First-principles data

[r2SCAN] Ni5Pt2Cu2 (space group #12): field gradient Vzz (Cu) = -0.97 ×10²¹ V/m², field gradient's asymmetry (Cu) = 0.99, quadrupole coupling size (Cu) = 5.14 MHz, highest NQR line (Cu) = 2.96 MHz
[r2SCAN] NaNdO2 (space group #141) (remark: 4f moments left out): magnetic moment = 0.00 μB per atom
[PBEsol] Sn4Zn3PbSe2Te6 (space group #6): density = 6.460 g/cm³, mean distance to the nearest neighbour = 2.790 Å, lattice constant a = 7.539 Å, lattice constant b = 4.214 Å, lattice constant c = 14.68 Å, β of the conventional cell = 96.86 °
[HSE06] SrSeO3 (space group #11), Ni_Sr defect: transition level above valence band (+1/0) = 0.14 eV, transition level below conduction band (+1/0) = 5.00 eV, transition level above valence band (0/-1) = 3.87 eV, transition level below conduction band (0/-1) = 1.28 eV, transition level above valence band (-1/-2) = 4.68 eV, transition level below conduction band (-1/-2) = 0.47 eV
[r2SCAN + spin-orbit coupling] Na6ZnSi2 (space group #12): r2SCAN gap with the coupling = 0.16 eV
[r2SCAN] Nb2RhCu (space group #123): formation energy = -0.21 eV per atom
[r2SCAN+U and HSE06] SrMnTeO6 (space group #149): largest longitudinal e = 0.29 C/m², largest longitudinal d = 2.5 pC/N, largest shear d = 5.5 pC/N, size of hydrostatic d = 0.0 pC/N, largest longitudinal g = 23.9 mV m/N, largest thickness coupling k2 = 0.3 %
[r2SCAN] Cu4CoGe2S7 (space group C2): mean Bader charge (Cu) = 0.55 e, mean Bader charge (Co) = 0.89 e, mean Bader charge (Ge) = 1.32 e, mean Bader charge (S) = -0.82 e
[r2SCAN+rVV10] CsKEu2I6 (space group #38): magnetic moment = 1.40 μB per atom
[r2SCAN+rVV10] Sr2Pd4AuBi3 (space group #115): resistivity times mean free path along worst axis = 36.2 ×10⁻¹⁶ Ω m²
[r2SCAN+rVV10] LiScIn2I6 (space group #146): energy above hull = 47 meV/atom, cohesive energy = 2.99 eV/atom, density = 4.70 g/cm³, formation energy with spin-orbit coupling = -0.992 eV/atom
[r2SCAN] Cu3B7O13Cl (space group #219), inner-shell 1s electrons of B atoms, reference: ZrB2, in space group 191: binding energy from the valence band top = 190.44 eV, binding energy shift = 2.54 eV, initial state part of the shift = -0.13 eV, screening part of the shift = 2.66 eV
[r2SCAN+rVV10] Tl3PbIn3I8 (space group #166): nearest neighbours (Pb–I) = 3.27 Å, nearest neighbours (In–I) = 3.43 Å, nearest neighbours (Tl–I) = 3.46 Å
[r2SCAN] PbSn3O8 (space group #71): volume = 12.6 Å³ per atom
[r2SCAN] Sc4Mg5Ni2 (space group #10): states at the Fermi level = 0.68 per eV per atom
[HSE06] CoPS (space group #14), (001) facet, thickness t = 13.3 Å: surface ionization energy = 5.74 eV
[r2SCAN] TlBS3 (space group #14): elastic constant (C11) = 35.0 GPa, elastic constant (C12) = 12.1 GPa, elastic constant (C13) = 16.8 GPa, elastic constant (C22) = 30.1 GPa, elastic constant (C23) = 7.2 GPa, elastic constant (C33) = 82.5 GPa
[r2SCAN with HSE06 band edges] Ta3N5 (space group #63), Ru_Ta defect, Wyckoff site 8f, x = 0, y = 0.13, z = 0.56: transition level above valence band (+1/0) = 0.80 eV, transition level below conduction band (+1/0) = 1.43 eV, transition level above valence band (0/-1) = 1.42 eV, transition level below conduction band (0/-1) = 0.82 eV
[r2SCAN] AlB2-type MgB2 (space group P6/mmm), at 300 K (remark: metallic, and in good metals electrons carry most of the heat; the lattice part leaves out scattering by electrons, so may be too high): electronic thermal conductivity by Wiedemann Franz at 300 K = 110 W/(m K), lattice thermal conductivity (a) = 61 W/(m K), lattice thermal conductivity (b) = 61 W/(m K), lattice thermal conductivity (c) = 27 W/(m K)
[r2SCAN] ScIrIn2 (space group #63): colour CIELAB (L*) = 77, colour CIELAB (a*) = 0.00, colour CIELAB (b*) = -2, colour CIELAB (C*) = 2
[PBEsol] Ta2TiC3 (space group #129): phonon-limited resistivity at 300 K = 17.3 μΩ cm
[optB86b-vdW] Ga3B2NAs4 (space group R3m): density of states within about 0.2 eV of the Fermi level = 0.068 states/eV per atom
[PBEsol] SrZrRhAl (space group #216): shear modulus (Hill average) = 20.10 GPa, Young's modulus (Hill average) = 56.49 GPa, elastic constant C11 = 140.1 GPa, elastic constant C12 = 78.67 GPa, elastic constant C44 = 15.05 GPa
[r2SCAN] La2Cu2O5 (space group #15): energy above hull = 33 meV/atom, cohesive energy = 5.69 eV/atom, density = 6.93 g/cm³